Calculated properties

Formula & Space group & System & measured & Functional & Remark & Result \\
\hline
BaAg$_2$O$_4$ & No. 88 & holes & - & r²SCAN+SOC & The undoped crystal's own electrons and holes change the coefficient by 10 μV/K or more up to 10¹⁹ per cm³ at 900 K, and the second set's often at heavier doping and lower temperature too. Those values hang on the gap, and on giving electrons and holes the same relaxation time. r2SCAN usually makes a gap too narrow; The holes are so heavy that they may hop rather than move in bands, which the calculation assumes & highest power factor over relaxation time (300 K) 17 ×10¹⁰ W/(m K² s); highest power factor over relaxation time (600 K) 21 ×10¹⁰ W/(m K² s); highest power factor over relaxation time (900 K) 23 ×10¹⁰ W/(m K² s) \\
La$_2$(HPO$_3$)$_3$·2H$_2$O & No. 2 & - & - & DFT-r2SCAN & - & shear modulus 19.9 GPa; Young's modulus 51.9 GPa; Poisson ratio 0.30; density 3.45 g/cm³; hydrostatic bulk modulus 41.6 GPa; universal anisotropy index 1.0 \\
LiFeSi$_2$O$_6$ clinopyroxene & No. 14 & - & - & r²SCAN+U & without LO-TO splitting & top optical phonon 1126 cm-1 \\
Ba$_2$PdH$_4$ & No. 62 & - & - & r²SCAN+SOC & - & undoped conductivity over relaxation time (900 K) 0.00016 ×10¹⁸ per Ω m s \\
Nb$_2$Mo$_4$Zn$_3$C$_3$ & No. 15 & - & - & DFT-r2SCAN & - & states at the Fermi level per eV per atom of its element (Nb 4d) 0.73; states at the Fermi level per eV per atom of its element (Mo 4d) 0.83; states at the Fermi level per eV per atom of its element (Zn 3d) 0.018; states at the Fermi level per eV per atom of its element (C 2p) 0.087 \\
NaMgScBr6 & P-31c & - & - & r²SCAN+rVV10 & - & energy above hull 9 meV/atom; cohesive energy 3.61 eV/atom; density 3.74 g/cm³ \\
Sr$_3$Zn$_2$P$_4$ & No. 12 & - & - & r²SCAN+SOC & The undoped crystal's own electrons and holes change the coefficient by 10 μV/K or more up to 10²⁰ per cm³ at 300 K, up to 10²⁰ at 600 K and up to 10²⁰ at 900 K, and the second set's often at heavier doping and lower temperature too. Those values, of which some even have their sign reversed, hang on the overlap, and on giving electrons and holes the same relaxation time. r2SCAN can close a real gap. HSE06 gives these bands a gap of 0.26 eV & undoped Seebeck coefficient (best conducting, 300 K) 35 μV/K; undoped Seebeck coefficient (best conducting, 600 K) 49 μV/K; undoped Seebeck coefficient (best conducting, 900 K) 51 μV/K; undoped Seebeck coefficient (second, 300 K) -52 μV/K; undoped Seebeck coefficient (second, 600 K) -62 μV/K; undoped Seebeck coefficient (second, 900 K) -66 μV/K \\
Hf$_2$TiRu & No. 123 & - & - & DFT-r2SCAN & - & calculated band gap 0.00 eV \\
La$_4$S$_2$TeSeH$_4$ & No. 12 & - & - & DFT-r2SCAN & - & mean electronic relative permittivity 7.321; long-wavelength refractive index (mean over directions) 2.706 \\
Cd$_3$BeS$_4$ & No. 215 & substitutional Cl on the S site, at the defect's most favorable μ limit & - & r²SCAN with HSE06 band edges & further charges may be stable & formation energy with Fermi level at valence band top (charge +1) -1.43 eV; formation energy with Fermi level at valence band top (charge -1) 3.81 eV \\
YPtSn & No. 186 & - & - & r²SCAN+SOC & - & energy of formation -1.11 eV/atom \\
indium(II) selenide & No. 194 & wurtzite starting geometry & InSe (phase not stated): formation enthalpy -28 kcal/mol, or -0.607 eV/atom (298 K) & optB86b-vdW & doubtful: it includes the strain energy of another functional's geometry & energy of formation -0.32 eV/atom \\
palladium(II) selenite & No. 11 & substitutional C on the O site, Wyckoff position 2e at (0.29, 0.25, 0.94) & - & r²SCAN+rVV10 with HSE06 band edges & further charges may be stable & unpaired electrons (charge 0) 0.00; unpaired electrons (charge -1) 1 \\
Y$_3$Sc$_3$IrSi$_2$ & No. 189 & - & - & DFT-r2SCAN & - & field gradient Vzz (Si) 0.21 ×10²¹ V/m²; field gradient's asymmetry (Si) 0.00 \\
TlEuW2O8 & C2/c & - & - & DFT-r2SCAN & - & field gradient Vzz (Tl) -2.30 ×10²¹ V/m²; field gradient's asymmetry (Tl) 0.72; field gradient Vzz (W) 29.6 ×10²¹ V/m²; field gradient's asymmetry (W) 0.87 \\
C$_8$H$_8$N$_4$S & No. 2 & - & - & r²SCAN+rVV10 & - & gap slope with pressure -58.9 meV/GPa; calculated gap slope with log volume 0.83 eV; calculated least direct gap slope with log volume 0.84 eV; hydrostatic bulk modulus 14.0 GPa \\
Y$_2$MnS$_4$ & No. 227 & - & - & DFT-r2SCAN & - & vibrational free energy (50 K) 36 meV/atom; vibrational free energy (100 K) 33 meV/atom; vibrational free energy (200 K) 17 meV/atom; vibrational free energy (298 K) -10 meV/atom; vibrational free energy (600 K) -134 meV/atom; vibrational free energy (1000 K) -356 meV/atom \\
Pb$_3$CdBi & No. 11 & constrained to the In$_3$CdBi lattice & - & DFT-r2SCAN & - & density of states within about 0.2 eV of the Fermi level 0.458 states/eV per atom \\
BaOs$_2$O$_6$ & No. 83 & - & - & DFT-r2SCAN & - & density 8.76 g/cm³; energy above competing phases 60 meV/atom; cohesive energy 5.57 eV/atom; states at Fermi level 0.22 per eV per atom \\
Ag2HfVO5 & C2/c & - & - & r²SCAN+U & - & energy of formation -2.23 eV/atom \\
CdNi$_5$ & No. 65 & - & - & DFT-PBEsol & - & density 9.596 g/cm³; mean distance to the nearest neighbour 2.459 Å; lattice constant a 3.619 Å; lattice constant b 10.77 Å; lattice constant c 3.605 Å; mean distance from the Cd site to its 12 nearest neighbours 2.594 Å \\
C14H20CoSi2 & P21 & - & - & r²SCAN+rVV10 shifted to the HSE06 gap & - & refractive index at long wavelengths 1.75; electronic permittivity 3.05; refractive index at 589 nm 1.78; birefringence at long wavelengths 0.008; birefringence at 589 nm 0.012; onset of direct absorption at 1 per μm 4.27 eV \\
SrPt2ZnGa2 & P-3m1 & - & - & DFT-r2SCAN & - & electrons per atom (filled shells, Pt 5d) 9.1; band centre from the Fermi level (filled shells, Pt 5d) -3.52 eV; electrons per atom (filled shells, Zn 3d) 10; band centre from the Fermi level (filled shells, Zn 3d) -7.67 eV; electrons per atom (filled shells, Ga 4s) 1.4; band centre from the Fermi level (filled shells, Ga 4s) -6.74 eV \\
CoPt$_5$ & No. 12 & - & - & PET-OMat-S (machine-learned potential) & - & energy of formation -0.05 eV/atom \\